Calculated properties

BaPbTa2O6 [P4/mmm, No. 123] was studied in MACE-MPA-0 (machine-learned potential), where its elastic stiffness coefficient c44 equals 50.99 GPa, its isotropic Poisson ratio (VRH) equals 0.327, its vL (polycrystal) equals 5.219 km/s, its polycrystalline transverse sound velocity equals 2.645 km/s and its Debye temperature from elastic constants equals 366.5 K. Y3In3ZrTe8 [R-3m, No. 166] was studied in DFT (PBEsol), where its elastic stiffness coefficient c44 equals 28.71 GPa, its isotropic Poisson ratio (VRH) equals 0.189, its vL (polycrystal) equals 3.132 km/s, its polycrystalline transverse sound velocity equals 1.939 km/s and its Debye temperature from elastic constants equals 199.1 K. In7NP3As3 [R3m] was studied in DFT (PBEsol), where its elastic stiffness coefficient c44 equals 25.05 GPa, its isotropic Poisson ratio (VRH) equals 0.315, its empirically estimated Vickers hardness equals 4.108 GPa, its vL (polycrystal) equals 4.332 km/s, its polycrystalline transverse sound velocity equals 2.250 km/s and its Debye temperature from elastic constants equals 256.2 K. RbAgSe [P4/nmm, No. 129] was studied in PET-MAD-S 1.6 (machine-learned potential), where its elastic stiffness coefficient c44 equals 11.11 GPa, its isotropic Poisson ratio (VRH) equals 0.296, its vL (polycrystal) equals 2.894 km/s, its polycrystalline transverse sound velocity equals 1.559 km/s and its Debye temperature from elastic constants equals 170.1 K. ZrOsIrAl [F-43m, No. 216] was studied in DFT (PBEsol), where its elastic stiffness coefficient c44 equals 122.2 GPa, its isotropic Poisson ratio (VRH) equals 0.284, its vL (polycrystal) equals 5.434 km/s, its polycrystalline transverse sound velocity equals 2.986 km/s and its Debye temperature from elastic constants equals 398.0 K. Within MACE-MPA-0 (machine-learned potential), Rb2PdNiH6 [P-3m1] is found to have an elastic stiffness coefficient c44 of 6.43 GPa, an isotropic Poisson ratio (VRH) of 0.291, a vL (polycrystal) of 3.502 km/s, a polycrystalline transverse sound velocity of 1.900 km/s and a Debye temperature from elastic constants of 256.4 K. Sr2Li2CoO2S2 [I4/mmm] was studied in MACE-MPA-0 (machine-learned potential) (remark: doubtful: it relaxed to a cell whose proportions differ from the given one's by over 8%), where its elastic stiffness coefficient c44 equals 39.50 GPa, its isotropic Poisson ratio (VRH) equals 0.239, its vL (polycrystal) equals 5.680 km/s, its polycrystalline transverse sound velocity equals 3.328 km/s and its Debye temperature from elastic constants equals 434.7 K. La2Ni2AlSi [P4mm, No. 99] was studied in PET-OMat-S (machine-learned potential), where its elastic stiffness coefficient c44 equals 12.04 GPa, its isotropic Poisson ratio (VRH) equals 0.332, its vL (polycrystal) equals 3.756 km/s, its polycrystalline transverse sound velocity equals 1.883 km/s and its Debye temperature from elastic constants equals 228.2 K. Co4IrNiAl6 [P4mm] was studied in SevenNet-l3i5 (machine-learned potential), where its elastic stiffness coefficient c44 equals 97.77 GPa, its isotropic Poisson ratio (VRH) equals 0.310, its vL (polycrystal) equals 6.015 km/s, its polycrystalline transverse sound velocity equals 3.155 km/s and its Debye temperature from elastic constants equals 458.4 K. LiRhSe2 [P-3m1, No. 164] was studied in PET-OMAD-S (machine-learned potential), where its elastic stiffness coefficient c44 equals 25.59 GPa, its isotropic Poisson ratio (VRH) equals 0.282, its vL (polycrystal) equals 3.969 km/s, its polycrystalline transverse sound velocity equals 2.186 km/s and its Debye temperature from elastic constants equals 279.5 K. Within MACE-MPA-0 (machine-learned potential), Ga3AlB4N8 [P3m1] is found to have an elastic stiffness coefficient c44 of 96.64 GPa, an isotropic Poisson ratio (VRH) of 0.286 and an empirically estimated Vickers hardness of 18.91 GPa. In3AlNP3 [P3m1] was studied in DFT (r2SCAN), where its elastic stiffness coefficient c44 equals 31.87 GPa, its isotropic Poisson ratio (VRH) equals 0.300, its empirically estimated Vickers hardness equals 5.727 GPa, its vL (polycrystal) equals 5.392 km/s, its polycrystalline transverse sound velocity equals 2.880 km/s and its Debye temperature from elastic constants equals 343.3 K.